{"formula": "HgCdTe2", "sg": "Pmn21", "case": "electrons", "xc": "r2SCAN + SOC", "remark": "The undoped crystal's own electrons and holes change the coefficient by 10 μV/K or more up to 10¹⁸ per cm³ at 600 K and up to 10¹⁸ at 900 K, and the second set's often at heavier doping and lower temperature too. Those values hang on the gap, and on giving electrons and holes the same relaxation time. r2SCAN usually makes a gap too narrow. HSE06 gives these bands a gap of 0.45 eV", "600 K Seebeck coefficient when doped to 1e+18 carriers per cubic centimeter [μV K⁻¹]": -127, "600 K Seebeck coefficient when doped to 1e+19 carriers per cubic centimeter [μV K⁻¹]": -77}
{"formula": "BaSrMgAs2", "sg": "Cmc21", "case": "holes", "xc": "r2SCAN + SOC", "600 K Seebeck coefficient when doped to 1e+18 carriers per cubic centimeter [μV K⁻¹]": 585, "600 K Seebeck coefficient when doped to 1e+19 carriers per cubic centimeter [μV K⁻¹]": 390, "600 K Seebeck coefficient when doped to 1e+20 carriers per cubic centimeter [μV K⁻¹]": 213, "600 K Seebeck coefficient when doped to 1e+21 carriers per cubic centimeter [μV K⁻¹]": 79}
{"formula": "SmNbO4", "sg": "C2/c", "case": "electrons", "xc": "HSE", "600 K Seebeck coefficient when doped to 1e+18 carriers per cubic centimeter [μV K⁻¹]": -728, "600 K Seebeck coefficient when doped to 1e+19 carriers per cubic centimeter [μV K⁻¹]": -530, "600 K Seebeck coefficient when doped to 1e+20 carriers per cubic centimeter [μV K⁻¹]": -335, "600 K Seebeck coefficient when doped to 1e+21 carriers per cubic centimeter [μV K⁻¹]": -158}
{"formula": "Ta3O6N", "sg": "#8", "case": "electrons in the conduction band", "xc": "r2SCAN + SOC", "600 K Seebeck coefficient when doped to 1e+18 carriers per cubic centimeter [μV K⁻¹]": -592, "600 K Seebeck coefficient when doped to 1e+19 carriers per cubic centimeter [μV K⁻¹]": -394, "600 K Seebeck coefficient when doped to 1e+20 carriers per cubic centimeter [μV K⁻¹]": -201}
{"formula": "Cu3SbS4", "sg": "#31", "case": "electrons in the conduction band", "xc": "r2SCAN + SOC", "remark": "The undoped crystal's own electrons and holes change the coefficient by 10 μV/K or more up to 10¹⁹ per cm³ at 300 K, up to 10²⁰ at 600 K and up to 10²¹ at 900 K, and the second set's often at heavier doping and lower temperature too. Those values hang on the gap, and on giving electrons and holes the same relaxation time. r2SCAN usually makes a gap too narrow. HSE06 gives these bands a gap of 0.49 eV", "600 K Seebeck coefficient when doped to 1e+18 carriers per cubic centimeter [μV K⁻¹]": -46, "600 K Seebeck coefficient when doped to 1e+19 carriers per cubic centimeter [μV K⁻¹]": -56, "600 K Seebeck coefficient when doped to 1e+20 carriers per cubic centimeter [μV K⁻¹]": -128, "600 K Seebeck coefficient when doped to 1e+21 carriers per cubic centimeter [μV K⁻¹]": -97}
{"formula": "AgZn2GaSe4", "sg": "I-42m", "case": "holes", "xc": "r2SCAN + SOC", "600 K Seebeck coefficient when doped to 1e+18 carriers per cubic centimeter [μV K⁻¹]": 641, "600 K Seebeck coefficient when doped to 1e+19 carriers per cubic centimeter [μV K⁻¹]": 444, "600 K Seebeck coefficient when doped to 1e+20 carriers per cubic centimeter [μV K⁻¹]": 257, "600 K Seebeck coefficient when doped to 1e+21 carriers per cubic centimeter [μV K⁻¹]": 117}
{"formula": "BaW2TeO9", "sg": "#4", "case": "electrons in the conduction band", "xc": "HSE06 + SOC", "600 K Seebeck coefficient when doped to 1e+18 carriers per cubic centimeter [μV K⁻¹]": -780, "600 K Seebeck coefficient when doped to 1e+19 carriers per cubic centimeter [μV K⁻¹]": -582, "600 K Seebeck coefficient when doped to 1e+20 carriers per cubic centimeter [μV K⁻¹]": -384, "600 K Seebeck coefficient when doped to 1e+21 carriers per cubic centimeter [μV K⁻¹]": -186}
{"formula": "ordered In1.5Ga0.5O3", "sg": "#148", "case": "holes", "xc": "HSE06 + SOC", "600 K Seebeck coefficient when doped to 1e+18 carriers per cubic centimeter [μV K⁻¹]": 814, "600 K Seebeck coefficient when doped to 1e+19 carriers per cubic centimeter [μV K⁻¹]": 616, "600 K Seebeck coefficient when doped to 1e+20 carriers per cubic centimeter [μV K⁻¹]": 417, "600 K Seebeck coefficient when doped to 1e+21 carriers per cubic centimeter [μV K⁻¹]": 218}
{"formula": "Mg2GeO4", "sg": "#227", "case": "electrons in the conduction band", "xc": "r2SCAN + SOC", "600 K Seebeck coefficient when doped to 1e+18 carriers per cubic centimeter [μV K⁻¹]": -450, "600 K Seebeck coefficient when doped to 1e+19 carriers per cubic centimeter [μV K⁻¹]": -256, "600 K Seebeck coefficient when doped to 1e+20 carriers per cubic centimeter [μV K⁻¹]": -95}
{"formula": "CuN3", "sg": "#141", "case": "electrons in the conduction band", "xc": "r2SCAN + SOC", "remark": "The undoped crystal's own electrons and holes change the coefficient by 10 μV/K or more up to 10¹⁸ per cm³ at 900 K, and the second set's often at heavier doping and lower temperature too. Those values hang on the gap, and on giving electrons and holes the same relaxation time. r2SCAN usually makes a gap too narrow. HSE06 gives these bands a gap of 2.03 eV", "600 K Seebeck coefficient when doped to 1e+18 carriers per cubic centimeter [μV K⁻¹]": -654, "600 K Seebeck coefficient when doped to 1e+19 carriers per cubic centimeter [μV K⁻¹]": -458, "600 K Seebeck coefficient when doped to 1e+20 carriers per cubic centimeter [μV K⁻¹]": -279, "600 K Seebeck coefficient when doped to 1e+21 carriers per cubic centimeter [μV K⁻¹]": -135}
{"formula": "CaBi2B4O10", "sg": "#2", "case": "electrons in the conduction band", "xc": "r2SCAN + SOC", "600 K Seebeck coefficient when doped to 1e+18 carriers per cubic centimeter [μV K⁻¹]": -706, "600 K Seebeck coefficient when doped to 1e+19 carriers per cubic centimeter [μV K⁻¹]": -508, "600 K Seebeck coefficient when doped to 1e+20 carriers per cubic centimeter [μV K⁻¹]": -309, "600 K Seebeck coefficient when doped to 1e+21 carriers per cubic centimeter [μV K⁻¹]": -106}
{"formula": "Rb2AgAsS4", "sg": "#2", "case": "holes", "xc": "r2SCAN + SOC", "600 K Seebeck coefficient when doped to 1e+18 carriers per cubic centimeter [μV K⁻¹]": 749, "600 K Seebeck coefficient when doped to 1e+19 carriers per cubic centimeter [μV K⁻¹]": 551, "600 K Seebeck coefficient when doped to 1e+20 carriers per cubic centimeter [μV K⁻¹]": 354, "600 K Seebeck coefficient when doped to 1e+21 carriers per cubic centimeter [μV K⁻¹]": 164}
{"formula": "ScF3", "sg": "#191", "case": "holes", "xc": "HSE06 + SOC", "600 K Seebeck coefficient when doped to 1e+18 carriers per cubic centimeter [μV K⁻¹]": 834, "600 K Seebeck coefficient when doped to 1e+19 carriers per cubic centimeter [μV K⁻¹]": 636, "600 K Seebeck coefficient when doped to 1e+20 carriers per cubic centimeter [μV K⁻¹]": 438, "600 K Seebeck coefficient when doped to 1e+21 carriers per cubic centimeter [μV K⁻¹]": 239}
{"formula": "LiSr2NH2", "sg": "Pnma", "case": "holes", "xc": "HSE06 + SOC", "remark": "The holes are so heavy that they may hop rather than move in bands, which the calculation assumes", "600 K Seebeck coefficient when doped to 1e+18 carriers per cubic centimeter [μV K⁻¹]": 847, "600 K Seebeck coefficient when doped to 1e+19 carriers per cubic centimeter [μV K⁻¹]": 649, "600 K Seebeck coefficient when doped to 1e+20 carriers per cubic centimeter [μV K⁻¹]": 450, "600 K Seebeck coefficient when doped to 1e+21 carriers per cubic centimeter [μV K⁻¹]": 251}
{"formula": "LBO (LiB3O5)", "case": "holes", "xc": "HSE06 + SOC", "600 K Seebeck coefficient when doped to 1e+18 carriers per cubic centimeter [μV K⁻¹]": 766, "600 K Seebeck coefficient when doped to 1e+19 carriers per cubic centimeter [μV K⁻¹]": 568, "600 K Seebeck coefficient when doped to 1e+20 carriers per cubic centimeter [μV K⁻¹]": 370, "600 K Seebeck coefficient when doped to 1e+21 carriers per cubic centimeter [μV K⁻¹]": 176}
{"formula": "Cu2HgGeTeS3", "sg": "#8", "case": "electrons in the conduction band", "xc": "HSE06 + SOC", "600 K Seebeck coefficient when doped to 1e+18 carriers per cubic centimeter [μV K⁻¹]": -345, "600 K Seebeck coefficient when doped to 1e+19 carriers per cubic centimeter [μV K⁻¹]": -178, "600 K Seebeck coefficient when doped to 1e+20 carriers per cubic centimeter [μV K⁻¹]": -85}
{"formula": "CoInTeO6", "sg": "P312", "case": "electrons", "xc": "r2SCAN+U + SOC", "600 K Seebeck coefficient when doped to 1e+18 carriers per cubic centimeter [μV K⁻¹]": -443, "600 K Seebeck coefficient when doped to 1e+19 carriers per cubic centimeter [μV K⁻¹]": -250, "600 K Seebeck coefficient when doped to 1e+20 carriers per cubic centimeter [μV K⁻¹]": -92}
{"formula": "Cd2SeS", "sg": "P3m1", "case": "holes", "xc": "r2SCAN + SOC", "600 K Seebeck coefficient when doped to 1e+18 carriers per cubic centimeter [μV K⁻¹]": 594, "600 K Seebeck coefficient when doped to 1e+19 carriers per cubic centimeter [μV K⁻¹]": 398, "600 K Seebeck coefficient when doped to 1e+20 carriers per cubic centimeter [μV K⁻¹]": 222, "600 K Seebeck coefficient when doped to 1e+21 carriers per cubic centimeter [μV K⁻¹]": 93}
{"formula": "Pt(SO4)2", "sg": "#12", "case": "electrons in the conduction band", "xc": "HSE06 + SOC", "600 K Seebeck coefficient when doped to 1e+18 carriers per cubic centimeter [μV K⁻¹]": -736, "600 K Seebeck coefficient when doped to 1e+19 carriers per cubic centimeter [μV K⁻¹]": -538, "600 K Seebeck coefficient when doped to 1e+20 carriers per cubic centimeter [μV K⁻¹]": -341, "600 K Seebeck coefficient when doped to 1e+21 carriers per cubic centimeter [μV K⁻¹]": -155}
{"formula": "BeCN2", "sg": "#122", "case": "electrons in the conduction band", "xc": "HSE06 + SOC", "600 K Seebeck coefficient when doped to 1e+18 carriers per cubic centimeter [μV K⁻¹]": -642, "600 K Seebeck coefficient when doped to 1e+19 carriers per cubic centimeter [μV K⁻¹]": -444, "600 K Seebeck coefficient when doped to 1e+20 carriers per cubic centimeter [μV K⁻¹]": -252, "600 K Seebeck coefficient when doped to 1e+21 carriers per cubic centimeter [μV K⁻¹]": -106}
{"formula": "ordered Cd0.25Zn0.75Te", "sg": "#215", "case": "electrons in the conduction band", "xc": "HSE06 + SOC", "600 K Seebeck coefficient when doped to 1e+18 carriers per cubic centimeter [μV K⁻¹]": -313, "600 K Seebeck coefficient when doped to 1e+19 carriers per cubic centimeter [μV K⁻¹]": -138, "600 K Seebeck coefficient when doped to 1e+20 carriers per cubic centimeter [μV K⁻¹]": -58}
{"formula": "cubic BaZrO3", "sg": "#221", "case": "electrons in the conduction band", "xc": "HSE06 + SOC", "600 K Seebeck coefficient when doped to 1e+18 carriers per cubic centimeter [μV K⁻¹]": -627, "600 K Seebeck coefficient when doped to 1e+19 carriers per cubic centimeter [μV K⁻¹]": -429, "600 K Seebeck coefficient when doped to 1e+20 carriers per cubic centimeter [μV K⁻¹]": -240, "600 K Seebeck coefficient when doped to 1e+21 carriers per cubic centimeter [μV K⁻¹]": -90}
{"formula": "Ag2CdSnTe2Se2", "sg": "#42", "case": "electrons in the conduction band", "xc": "HSE06 + SOC", "600 K Seebeck coefficient when doped to 1e+18 carriers per cubic centimeter [μV K⁻¹]": -256, "600 K Seebeck coefficient when doped to 1e+19 carriers per cubic centimeter [μV K⁻¹]": -122, "600 K Seebeck coefficient when doped to 1e+20 carriers per cubic centimeter [μV K⁻¹]": -74}
{"formula": "YAlTiO5", "sg": "#55", "case": "electrons in the conduction band", "xc": "r2SCAN + SOC", "600 K Seebeck coefficient when doped to 1e+18 carriers per cubic centimeter [μV K⁻¹]": -673, "600 K Seebeck coefficient when doped to 1e+19 carriers per cubic centimeter [μV K⁻¹]": -475, "600 K Seebeck coefficient when doped to 1e+20 carriers per cubic centimeter [μV K⁻¹]": -280, "600 K Seebeck coefficient when doped to 1e+21 carriers per cubic centimeter [μV K⁻¹]": -107}
{"formula": "DyCuW2O8", "sg": "#2", "case": "electrons in the conduction band", "xc": "HSE", "600 K Seebeck coefficient when doped to 1e+18 carriers per cubic centimeter [μV K⁻¹]": -692, "600 K Seebeck coefficient when doped to 1e+19 carriers per cubic centimeter [μV K⁻¹]": -494, "600 K Seebeck coefficient when doped to 1e+20 carriers per cubic centimeter [μV K⁻¹]": -298, "600 K Seebeck coefficient when doped to 1e+21 carriers per cubic centimeter [μV K⁻¹]": -120}
{"formula": "BiInAl2S6", "sg": "#15", "case": "holes", "xc": "HSE06 + SOC", "600 K Seebeck coefficient when doped to 1e+18 carriers per cubic centimeter [μV K⁻¹]": 603, "600 K Seebeck coefficient when doped to 1e+19 carriers per cubic centimeter [μV K⁻¹]": 405, "600 K Seebeck coefficient when doped to 1e+20 carriers per cubic centimeter [μV K⁻¹]": 215, "600 K Seebeck coefficient when doped to 1e+21 carriers per cubic centimeter [μV K⁻¹]": 62}
{"formula": "Sr2ScAlSe5", "sg": "#36", "case": "electrons in the conduction band", "xc": "r2SCAN + SOC", "600 K Seebeck coefficient when doped to 1e+18 carriers per cubic centimeter [μV K⁻¹]": -561, "600 K Seebeck coefficient when doped to 1e+19 carriers per cubic centimeter [μV K⁻¹]": -364, "600 K Seebeck coefficient when doped to 1e+20 carriers per cubic centimeter [μV K⁻¹]": -177, "600 K Seebeck coefficient when doped to 1e+21 carriers per cubic centimeter [μV K⁻¹]": -38}
{"formula": "RbAuO2", "sg": "#63", "case": "holes", "xc": "r2SCAN + SOC", "600 K Seebeck coefficient when doped to 1e+18 carriers per cubic centimeter [μV K⁻¹]": 802, "600 K Seebeck coefficient when doped to 1e+19 carriers per cubic centimeter [μV K⁻¹]": 603, "600 K Seebeck coefficient when doped to 1e+20 carriers per cubic centimeter [μV K⁻¹]": 405, "600 K Seebeck coefficient when doped to 1e+21 carriers per cubic centimeter [μV K⁻¹]": 211}
{"formula": "Zn2VO3(PO4)", "sg": "#8", "case": "electrons in the conduction band", "xc": "r2SCAN + SOC", "remark": "The electrons are so heavy that they may hop rather than move in bands, which the calculation assumes", "600 K Seebeck coefficient when doped to 1e+18 carriers per cubic centimeter [μV K⁻¹]": -805, "600 K Seebeck coefficient when doped to 1e+19 carriers per cubic centimeter [μV K⁻¹]": -607, "600 K Seebeck coefficient when doped to 1e+20 carriers per cubic centimeter [μV K⁻¹]": -409, "600 K Seebeck coefficient when doped to 1e+21 carriers per cubic centimeter [μV K⁻¹]": -213}
{"formula": "C14H28N2O12Zn", "sg": "P-1", "case": "holes", "xc": "r2SCAN + SOC", "remark": "The holes are so heavy that they may hop rather than move in bands, which the calculation assumes", "600 K Seebeck coefficient when doped to 1e+18 carriers per cubic centimeter [μV K⁻¹]": 738, "600 K Seebeck coefficient when doped to 1e+19 carriers per cubic centimeter [μV K⁻¹]": 539, "600 K Seebeck coefficient when doped to 1e+20 carriers per cubic centimeter [μV K⁻¹]": 339, "600 K Seebeck coefficient when doped to 1e+21 carriers per cubic centimeter [μV K⁻¹]": 129}
{"formula": "Sb2TeSe2", "sg": "#160", "case": "holes", "xc": "r2SCAN + SOC", "remark": "The undoped crystal's own electrons and holes change the coefficient by 10 μV/K or more up to 10¹⁹ per cm³ at 600 K and up to 10²⁰ at 900 K, and the second set's often at heavier doping and lower temperature too. Those values hang on the gap, and on giving electrons and holes the same relaxation time. r2SCAN usually makes a gap too narrow. HSE06 gives these bands a gap of 0.32 eV", "600 K Seebeck coefficient when doped to 1e+18 carriers per cubic centimeter [μV K⁻¹]": 133, "600 K Seebeck coefficient when doped to 1e+19 carriers per cubic centimeter [μV K⁻¹]": 352, "600 K Seebeck coefficient when doped to 1e+20 carriers per cubic centimeter [μV K⁻¹]": 229, "600 K Seebeck coefficient when doped to 1e+21 carriers per cubic centimeter [μV K⁻¹]": 84}
{"formula": "CdBeSe2", "sg": "#122", "case": "holes", "xc": "HSE06 + SOC", "600 K Seebeck coefficient when doped to 1e+18 carriers per cubic centimeter [μV K⁻¹]": 607, "600 K Seebeck coefficient when doped to 1e+19 carriers per cubic centimeter [μV K⁻¹]": 411, "600 K Seebeck coefficient when doped to 1e+20 carriers per cubic centimeter [μV K⁻¹]": 227, "600 K Seebeck coefficient when doped to 1e+21 carriers per cubic centimeter [μV K⁻¹]": 92}